Simulation summary

With r2SCAN meta-GGA, we obtain for ThRhIrZn in P4/nmm a unit cell volume of 146.9 Å³ and a number of formula units Z of 2.
With PET-OMat-S (machine-learned potential), we obtain for Ga3AlSb4 (gallium aluminum antimonide) in Cc, no. 9 a cell volume V of 963.1 Å³ and a number of atoms in the cell of 32.
With DFT (PBEsol), we obtain for the La-Y-Zn-Al compound LaYZnAl in Imm2, no. 44 a volume of the conventional unit cell (8 atoms) of 194.4 Å³.
With MACE-MPA-0 (machine-learned potential), we obtain for YInGa2O6 (yttrium indium gallium oxide) in R3, no. 146 a unit cell volume (hexagonal axes, Z = 3) of 351.4 Å³.
With r2SCAN meta-GGA, we obtain for Zr4AlC3 (zirconium aluminum carbide) in P6_3/mmc, no. 194 a volume of the conventional unit cell (16 atoms) of 244.5 Å³.
With r2SCAN+rVV10, we obtain for the Ca-Al-Bi compound CaAlBi in I4/mmm, no. 139 a cell volume V (12 atoms) of 318.1 Å³.
Calculations on Cu2FeAlO4 in P-3m1 with rigid-ion Morse (force field) yield a volume of the unit cell of 83.40 Å³ and a number of atoms in the cell of 8.
With SevenNet-l3i5 (machine-learned potential), we obtain for K2WBr2Cl4 in I4/mmm a volume of the unit cell of 543.1 Å³ and a number of atoms in the cell of 18.